DFT results

PBEsol run on LiZrPdIn [F-43m], Cd dopant on an In site, 1 in 8 finished: substitution energy = 1.06 eV
vdW-DF-C09 run on La2O3 [C2/m], F dopant on an O site (6-fold site), under -1% of biaxial strain in the (11-20) plane, 1 in 18 (remark: doubtful: it includes the strain energy of another functional's geometry) finished: substitution energy = 0.75 eV
vdW-DF2 run on Au5CuBi [P4/mmm], Ni dopant on a Cu site, 1 in 4 (remark: doubtful: it includes the strain energy of another functional's geometry) finished: substitution energy = 0.49 eV
HSE06 run on Hf5Si3 [P63/mcm], Fe substituting for Si, 1 in 12 (remark: doubtful: it includes the strain energy of another functional's geometry) finished: substitution energy = 2.60 eV
r2SCAN+D3(BJ)-ATM run on scheelite-type ScVO4 [I41/a], Ru substituting for Sc, 1 in 10 finished: substitution energy = 9.02 eV
r2SCAN+D3(BJ) run on TaMoS2Se2 [P3m1], P dopant on a Se site (site 1 of 4), 1 in 12 finished: substitution energy = 1.42 eV
r2SCAN run on KIO3 [R3c], Cd substituting for K, 1 in 6 finished: substitution energy = 3.70 eV
HSE06 run on YCrPt6 [P4/mmm], Au substituting for Pt (next to 8 Pt and 4 Y), 1 in 24 (remark: doubtful: the cells may be in different spin or electronic states, so their differences needn't come from the stated change) finished: substitution energy = -0.16 eV